We ran r2SCAN+U on PdMnAgO4 (Imma) (for T = 600 K) and found that its 50% quantile of the κL-weighted phonon frequency distribution for a 100 nm grain size is 88 cm⁻¹ and its 90% quantile of the κL-weighted phonon frequency distribution for a 100 nm grain size is 347 cm⁻¹.

When CuSr2O2Cl2 (I4/mmm) is calculated with DFT (r2SCAN), the Pugh ratio (K/G) is 1.57, the longitudinal sound velocity vL is 4.97 km/s, the transverse acoustic velocity is 2.92 km/s, the Debye velocity is 3.23 km/s, the Debye temp. is 369 K and the κL,min is 0.89 W/m·K.

We ran hybrid DFT (HSE06) on Au2S (Pn-3m) and found that its electronic contribution to the dielectric constant is 6.14, its RI is 2.48, its double refraction is 0.000, its sub-bandgap reflectance is 0.181 and its optical polarizability is 11.1 Å³ per formula unit.

When ordered Sn0.5Ge0.5Se2 (P-42c) (for T = 300 K) is calculated with r2SCAN+rVV10, the lattice contribution to the thermal conductivity is 1.6 W/m·K, the isotopically pure lattice thermal conductivity is 1.6 W/m·K, the polycrystalline lattice thermal conductivity (100 nm grain size) is 1.3 W/m·K, the lattice heat diffusivity is 1.2 mm²/s, the ρc_v is 1.38 MJ/(m³ K) and the anharmonic phonon line width in % of frequency (heat-capacity-weighted average) is 1.3.

When In substituting for Fe (6-fold site) in Fe3O4 (I41/amd) (1 in 12) is calculated with hybrid DFT (HSE06), the density of states N(E) averaged over approximately EF ± 0.4 eV is 0.040 states/eV per atom, the spin polarization around the Fermi energy is -100 %, the total spin moment ms of the cell is 51 μB and the maximum spin magnetic moment on a single atom is 4.207 μB.

We ran r2SCAN+rVV10 on Ba6AsN2Br3 (C2/m) and found that its b-axis hole mass mh,b is 2.7 m_0, its effective mass of holes in the a direction is 3.9 m_0 and its effective mass of holes along c* is 11 m_0.

We ran r2SCAN+U on Ag2Ni3Mn3FePtAs2O24P4 (C2) and found that its shear modulus G is 46 GPa and its modulus of elasticity is 122 GPa.

We ran SevenNet-0 (machine-learned potential) on LaIrGa3 (I4mm) (remark: without LO-TO splitting) and found that its top zone-centre optical mode is 203 cm⁻¹.

When TaLi3Se4 (P-43m) (in the unit cell of Li3VSe4) is calculated with DD-RSH-CAM, the calculated VBM–CBM gap is 4.6 eV.

When AlIn5P5Sb (Pmm2) is calculated with DFT (r2SCAN) (remark: doubtful), the hole effective mass mh* harmonically averaged over directions is 0.200 m_0.

When Ca2Fe22O33 (P1) is calculated with hybrid DFT (HSE06), the maximum absolute local magnetic moment on Fe (atomic-sphere integration) is 3.99 μB and the maximum absolute local magnetic moment on O (atomic-sphere integration) is 0.36 μB.

We ran GW (G0W0 from HSE06) on SnHgCuAgTe4 (I-4) and found that its spectral weight of the quasiparticle peak at the VBM is 0.72 and its Z_CBM is 0.74.

When Pd2Sn8Sb (P1) is calculated with DFT (r2SCAN), the atomic volume is 26 Å^3/atom.

We ran DFT (r2SCAN) on Sn2Ni2Sb (P21/m) and found that its spectral width of the hyperbolic regime is 0.00 eV and its average imaginary part of the interband relative permittivity (800–2500 nm) is 47.

When Cd2KCs3F9 (P-3m1) is calculated with hybrid DFT (HSE06), the calculated VBM–CBM gap is 0.0 eV.

When WSe2(0001) [P63/mmc] with an YSb(100) [Fm-3m] overlayer is calculated with r2SCAN+rVV10, the minimum interfacial distance is 3.47 angstrom and the interface dipole is 0.07 eV.

When AlVIr2 (Fm-3m) (in the unit cell of Mn2VAl) is calculated with r2SCAN+SOC, the density of states N(E) averaged over approximately EF ± 0.2 eV is 0.873 states/eV per atom, the maximum spin magnetic moment on a single atom is 1.459 μB and the maximum magnitude of the site-projected orbital moment is 0.055 μB.

When TaNbNiP (P21/m) is calculated with DFT (r2SCAN), the Im ε_inter at ħω = 3 eV is 17 and the Im ε_inter at ħω = 5 eV is 12.

When VAuSrTe3 (P21/m) is calculated with r2SCAN+rVV10, the magnetization is 0.15 T and the spin polarization at the Fermi level is 85 %.

We ran r2SCAN+rVV10 on Ti3C2Cl2/1L α-In2Se3 (octahedral In down) and found that its work of separation without relaxation is 0.272 J/m², its vertical separation dz at the interface is 3.421 angstrom, its contact work function is 4.271 eV and its E_vac(with sheet) − E_vac(without sheet) is -0.334 eV.

We ran DFT (r2SCAN) on BePtF6 (R-3) and found that its ΔE_hull is 52 meV/atom, its crystal binding energy relative to isolated atoms is 4.01 eV atom⁻¹, its D_calc is 6.48 g/cm^3 and its ΔEf with SOC is -2.182 eV atom⁻¹.

We ran PET-OMat-S (machine-learned potential) on BiAuS2 (R-3m) ((0001)-plane biaxial strain: +1.5%) and found that its E_strained − E_unstrained is 1.758 meV/atom and its ⟨σ∥⟩ (tension positive) is 0.634 GPa.

When ZnCo2Zr8 (C2/m) is calculated with DFT (r2SCAN), the CIE 1976 lightness is 79, the color coordinate a* is 1, the b* (CIELAB color) is 0.00 and the CIELAB chroma is 1.

We ran r2SCAN+rVV10 on TbCaCsCl6 (P312) and found that its atomic volume is 35 Å^3/atom.

We ran r2SCAN+rVV10 on the (001) surface of CuAu-type In0.5Ga0.5As (terminated by half a plane of In over As) and found that its change in distance of the outermost In atoms from the slab midplane on relaxation is -1.14 angstrom.

We ran r2SCAN+rVV10 shifted to the HSE06 gap on C7H9NO6S (P-1) and found that its principal refractive index at 589 nm (32° from b) is 1.53, its index of refraction at 589 nm along a principal axis tilted 34° from a is 1.82 and its refractive index nc at 589 nm is 1.88.

When MgI2O6 (P21) is calculated with DFT (r2SCAN), the hole mass along an axis tilted 7° from [101] is 4.7 m_0, the b-axis hole mass mh,b is 5.2 m_0 and the hole mass along an axis tilted 23° from [10−1] is 8.2 m_0.

We ran DFT (r2SCAN) on Sc2NiPdC (P4/mmm) and found that its number of electrons in occupied 2p states per C atom is 3.6 and its C 2p-band center vs. EF (occupied states) is -3.71 eV.

When CoSi on Si(111), with segregated In is calculated with r2SCAN with HSE06 band edges (remark: this method failed its lab check), the Schottky barrier to the conduction band is 0.57 eV and the Schottky barrier to the valence band is 0.55 eV.

We ran DFT (r2SCAN) on PdCuO2 (Pmna) and found that its shear modulus G is 41.4 GPa, its modulus of elasticity is 115 GPa, its Poisson's ratio ν is 0.39, its D_calc is 7.25 g/cm^3, its bulk modulus B is 166 GPa and its universal anisotropic index is 2.7.

We ran HSE06 with spin–orbit coupling on electron carriers in TcO3F (P21/c) and found that its thermoelectric power at room temperature and a carrier density of 1e+18 cm⁻³ is -702 μV/K, its thermoelectric power at room temperature and a carrier density of 1e+19 cm⁻³ is -504 μV/K, its thermoelectric power at room temperature and a carrier density of 1e+20 cm⁻³ is -308 μV/K and its thermoelectric power at room temperature and a carrier density of 1e+21 cm⁻³ is -132 μV/K.

We ran r2SCAN+rVV10 on NiS6F2 (C2/m) and found that its shear modulus G is 11.9 GPa, its modulus of elasticity is 30.8 GPa, its Poisson's ratio ν is 0.29, its D_calc is 2.86 g/cm^3, its bulk modulus B is 19.3 GPa and its universal anisotropic index is 6.7.